Zr3GeO8 (I-42m), temperature: 600 | HSE06 | BTE-predicted c-direction phonon thermal conductivity κ_ph at 600 K in HSE06 1.89 W m⁻¹ K⁻¹